DFT results

r2SCAN+U predicts that Ba4Cu3TiO9 (#223) has an energy above hull of 20 meV/atom and a density of 6.30 g/cm³.
r2SCAN+rVV10 predicts that C10H6BrN3S (#2) has an energy above hull of 370 meV/atom, a cohesive energy of 5.10 eV/atom and a density of 1.90 g/cm³.
r²SCAN gives CaAlF5 (#19) an energy above hull of 28 meV/atom, a cohesive energy of 5.44 eV/atom and a density of 3.27 g/cm³.
r2SCAN+rVV10 predicts that Ge2As2Se5 (#164) has an energy above hull of 98 meV/atom, a cohesive energy of 3.21 eV/atom and a density of 5.65 g/cm³.
r2SCAN+rVV10 predicts that C10H3Br2Cl2IN2 (#1) has an energy above hull of 297 meV/atom, a cohesive energy of 4.94 eV/atom, a density of 2.58 g/cm³ and a formation energy with spin-orbit coupling of 0.102 eV/atom.
r2SCAN+U predicts that NiCo3O8 (#12) has an energy above hull of 213 meV/atom and a density of 4.95 g/cm³.
r2SCAN+U gives Rb4CuHg3F12 (#139) an energy above hull of 17 meV/atom, a density of 5.81 g/cm³ and a formation energy with spin-orbit coupling of -2.216 eV/atom.
r2SCAN+rVV10 predicts that C13H17NO4 (P-1) has an energy above hull of 137 meV/atom, a cohesive energy of 4.79 eV/atom and a density of 1.39 g/cm³.
r²SCAN gives Sr2PuHfO6 (#12) an energy above hull of 39 meV/atom, a cohesive energy of 6.49 eV/atom, a density of 7.82 g/cm³ and a formation energy with spin-orbit coupling of -3.485 eV/atom.
r²SCAN predicts that Rb2Li2ZrS4 (#12) has an energy above hull of 6 meV/atom, a cohesive energy of 4.12 eV/atom and a density of 3.26 g/cm³.
r2SCAN+U gives NiP2O7 (#5) an energy above hull of 226 meV/atom and a density of 3.31 g/cm³.
r2SCAN+rVV10 gives C18H36I20N4 (#2) an energy above hull of 119 meV/atom, a cohesive energy of 3.60 eV/atom, a density of 3.57 g/cm³ and a formation energy with spin-orbit coupling of -0.120 eV/atom.
r²SCAN gives Ag3SCl (#4) an energy above hull of 15 meV/atom, a cohesive energy of 2.90 eV/atom and a density of 5.99 g/cm³.
r²SCAN predicts that Li2ZnSiSe4 (Pc) has an energy above hull of 0.0 meV/atom, a cohesive energy of 3.42 eV/atom and a density of 3.85 g/cm³.
r²SCAN predicts that NaTi2SbO6 (P4mm) has an energy above hull of 43 meV/atom, a cohesive energy of 5.63 eV/atom, a density of 4.38 g/cm³ and a formation energy with spin-orbit coupling of -2.621 eV/atom.
r2SCAN+U predicts that AgMo2O2(PO4)(P2O7) (P21/c) has an energy above hull of 0.0 meV/atom and a density of 3.98 g/cm³.